First-principles data

formula & symmetry & method & conduction-band-edge spin splitting calculated with HSE06 [meV] & Rashba parameter at the conduction band minimum (HSE06) [eV Å] & single-axis share of the spin texture at the conduction band minimum in HSE06 [%] & overall weight of one spin axis in the CB-edge spin texture with the HSE06 hybrid functional [%] \\
\hline
potassium barium cadmium arsenide K$_{2}$BaCdAs$_{2}$ & Pmc2$_{1}$, orthorhombic & HSE06 with spin-orbit coupling & 0.000 & 0.13 & 79 & 79 \\